Computed values

At the PBE level, rhombohedral Ga4P2AsSb in R3m, rhombohedral shows a volume of the unit cell (hexagonal axes) of 570.1 Å³, a number of formula units Z of 3 and a volume per atom of 23.75 Å³.
At the r2SCAN level, tetragonal SrAuGe3 in I4mm, tetragonal shows a volume of the unit cell of 216.6 Å³, a number of formula units Z of 2 and a volume per atom of 21.66 Å³.
According to r²SCAN+rVV10, AgZn2AlTe4 in I-42m has a volume of the unit cell of 466.6 Å³ and a number of atoms in the cell of 16.
At the PBE+D3(BJ) level, trigonal Al3Ga5Te2Se3S3 in P3m1, trigonal shows a volume of the unit cell of 393.6 Å³ and a number of formula units Z of 1.
At the MS-B86bl level, orthorhombic KNbO3 in Amm2, orthorhombic shows a volume of the unit cell (Z = 2) of 136.6 Å³.
According to MACE-MPA-0 (machine-learned potential), tetragonal GdLa3O in P4/mmm, tetragonal has a volume of the unit cell of 138.5 Å³, a number of atoms in the cell of 5 and a volume per atom of 27.71 Å³.
At the r²SCAN+rVV10 level, gamma-MnO2 in C2/m (remark: not the ground state) shows a volume of the unit cell of 171.9 Å³, a number of atoms in the cell of 18 and a volume per atom of 9.548 Å³.
According to MS0, monoclinic IrPtAl4 in C2/m, monoclinic has a volume of the unit cell (Z = 2) of 170.7 Å³.
According to r²SCAN+D3(BJ), Ti4In3 in P6/mmm has a volume of the unit cell (7 atoms) of 130.4 Å³.
At the PBE level, tetragonal LaAuAl in I41md, tetragonal shows a volume of the unit cell (Z = 4) of 302.6 Å³.
At the r²SCANh level, ordered Hf0.5Zr0.5O2 in P-4m2, tetragonal shows a volume of the unit cell of 66.72 Å³ and a number of atoms in the cell of 6.
At the PBE+D3(BJ) level, trigonal TaW3S4Se4 in P3m1, trigonal shows a volume of the unit cell of 227.5 Å³, a number of atoms in the cell of 12 and a volume per atom of 18.96 Å³.
At the r²SCAN+rVV10 level, portlandite (CaH2O2) shows a volume of the unit cell of 52.40 Å³ and a number of formula units Z of 1.
At the MACE-MPA-0+D3(BJ) (machine-learned potential) level, cubic BP shows a volume of the unit cell of 90.13 Å³ and a number of formula units Z of 4.
According to r²SCAN+D4, rhombohedral ZnTa2F12 in R-3, rhombohedral has a volume of the unit cell (hexagonal axes) of 608.4 Å³ and a number of formula units Z of 3.
At the r²SCAN+rVV10 level, orthorhombic Ba2AgNpSe5 in Cmc21, orthorhombic shows a volume of the unit cell (Z = 4) of 1044 Å³.
According to PBEsol, tetragonal MgMnNi4Au2N2 in I4/mmm, tetragonal (remark: not the ground state) has a volume of the unit cell of 229.9 Å³ and a number of atoms in the cell of 20.
According to PBE, cubic Ag2MgI4 in Fd-3m, cubic has a volume of the unit cell (Z = 8) of 1948 Å³.
According to r²SCAN+U, triclinic Na2VIO7 in P-1, triclinic has a volume of the unit cell (Z = 2) of 297.9 Å³ and a volume per atom of 13.54 Å³.
At the MACE-MPA-0 (machine-learned potential) level, HfPtPdCu in I-4m2 shows a volume of the unit cell (Z = 2) of 125.5 Å³.
At the r²SCAN+rVV10 level, rhombohedral Ta8Te3 in R-3m, rhombohedral shows a volume of the unit cell (hexagonal axes) of 648.8 Å³, a number of atoms in the cell of 33 and a volume per atom of 19.66 Å³.
At the PBEsol level, orthorhombic Li3Cl2At in Imm2, orthorhombic shows a volume of the unit cell (Z = 2) of 291.2 Å³.
At the MACE-MPA-0 (machine-learned potential) level, Ba2BiTaO6 in R-3 shows a volume of the unit cell (hexagonal axes, 30 atoms) of 489.8 Å³.
According to LAK, Au in Fm-3m has a volume of the unit cell of 77.16 Å³, a number of atoms in the cell of 4 and a volume per atom of 19.29 Å³.